RuCuAl4 (I422, #97) by PET-OMat-S (machine-learned potential) => unit cell volume (Z = 2) 188.2 Å³, volume per atom 15.68 Å³